Calculated properties

[r2SCAN+rVV10] GeTeBr (C2/m): VB1–VB2 splitting = 0.29 eV